Simulation summary

## Re₂S₂TeSe (#44)
r2SCAN results
cell volume per atom: 20.4 A^3/atom

## CaMgSn (#129), temp. 300 K
r2SCAN results
size of cubic forces relative to harmonic forces in per cent for classical thermal motion: 18
percentage contribution of four-phonon processes to the scattering of heat-carrying phonons: 7
coherence contribution to lattice thermal conductivity in percent: 2

## ScZr2ZnO (P4/mmm)
r2SCAN results
formation energy: -1.29 eV atom⁻¹

## β-MoGe₂ (#139), -3.6% uniaxial deformation along [100], cell otherwise fixed
PBEsol results
lowest q = 0 optical phonon frequency ν_opt (minus sign if imaginary): 204.6 cm-1